{"compound": "Al2In2Sb3N", "space_group": "#35", "method": "MACE-MPA-0 (machine-learned potential)", "remark": "doubtful: it relaxed to a cell whose proportions differ from the given one's by over 8%", "unit cell volume (16 atoms) [Å³]": 421.8}
{"compound": "CsRbIn2Te4", "space_group": "#125", "method": "r2SCAN+rVV10", "volume of the conventional unit cell [Å³]": 598.9, "number of atoms in the cell": 16}
{"compound": "PbCdSeTe", "space_group": "Cm", "method": "SevenNet-0 (machine-learned potential)", "cell volume (Z = 2) [Å³]": 232.7, "volume per atom [Å³]": 29.08}
{"compound": "Cs2(OH)Cl", "space_group": "#11", "method": "r2SCAN+rVV10", "unit-cell volume (10 atoms) [Å³]": 273.1}
{"compound": "VCr2Co6Al3", "space_group": "Immm", "method": "r2SCAN+rVV10", "unit cell volume [Å³]": 274.0, "number of atoms in the cell": 24}
{"compound": "BaSrCa2Au4Zn4", "space_group": "#12", "method": "DFT (PBEsol)", "cell volume [Å³]": 555.5, "number of formula units Z": 2, "volume per atom [Å³]": 23.14}
{"compound": "RuCoSi2", "space_group": "#123", "method": "DFT (PBEsol)", "volume of the unit cell [Å³]": 45.67, "number of formula units Z": 1, "volume per atom [Å³]": 11.42}
{"compound": "LuOF", "space_group": "#129", "method": "HSE06+D3", "unit cell volume [Å³]": 75.00, "number of atoms in the cell": 6}
{"compound": "rutile TiO2", "space_group": "#136", "method": "GFN1-xTB (tight binding)", "volume of the unit cell [Å³]": 55.57, "number of atoms in the cell": 6}
{"compound": "InGa2Al2As5", "space_group": "R3m", "method": "PET-OMAD-S (machine-learned potential)", "conventional cell volume (hexagonal axes, 30 atoms) [Å³]": 716.4}
{"compound": "NaMgB13C", "space_group": "Ima2", "method": "r2SCAN+rVV10", "conventional cell volume [Å³]": 500.5, "number of atoms in the cell": 64, "volume per atom [Å³]": 7.820}
{"compound": "CoTi2S4", "space_group": "#12", "method": "DFT (PBEsol)", "unit cell volume [Å³]": 207.3, "number of formula units Z": 2, "volume per atom [Å³]": 14.80}
{"compound": "Sc5Zr3N8", "space_group": "#166", "method": "r2SCAN meta-GGA", "conventional cell volume (hexagonal axes, 48 atoms) [Å³]": 557.8}
{"compound": "BiAsS3", "space_group": "P21/m", "method": "r2SCAN+rVV10", "unit cell volume (10 atoms) [Å³]": 242.5, "volume per atom [Å³]": 24.25}
{"compound": "La2CoPdGe2N2", "space_group": "#115", "method": "PET-OMat-S (machine-learned potential)", "unit cell volume [Å³]": 135.6, "number of atoms in the cell": 8}
{"compound": "SbPO4", "space_group": "Pnma", "method": "r2SCAN+rVV10", "conventional cell volume (24 atoms) [Å³]": 321.1}
{"compound": "Mn3Al10", "space_group": "P63/mmc", "method": "r2SCAN meta-GGA", "volume of the conventional unit cell (26 atoms) [Å³]": 384.8}
{"compound": "Hf2TiSiGe", "space_group": "Cm", "method": "MACE-MPA-0 (machine-learned potential)", "cell volume [Å³]": 355.2, "number of formula units Z": 4, "volume per atom [Å³]": 17.76}
{"compound": "Sc3InN4", "space_group": "Pm-3m", "method": "DFT (PBEsol)", "volume of the unit cell (8 atoms) [Å³]": 92.59, "volume per atom [Å³]": 11.57}
{"compound": "Tb3HfS6", "space_group": "#11", "method": "r2SCAN+rVV10", "unit cell volume (Z = 2) [Å³]": 409.0}
{"compound": "Ca2MgN2", "space_group": "#14", "method": "r2SCAN meta-GGA", "unit cell volume (Z = 4) [Å³]": 313.6}
{"compound": "Cd4SnS3Se2", "space_group": "Imm2", "method": "HSE06 hybrid DFT", "unit-cell volume [Å³]": 443.0, "number of atoms in the cell": 20}
{"compound": "Hg3Zn2Se2Te3", "space_group": "#160", "method": "Stillinger-Weber (force field)", "unit cell volume (hexagonal axes, 30 atoms) [Å³]": 871.5, "volume per atom [Å³]": 29.05}
{"compound": "SrCaTi2O6", "space_group": "#63", "method": "r2SCAN meta-GGA", "unit cell volume [Å³]": 462.4, "number of atoms in the cell": 40}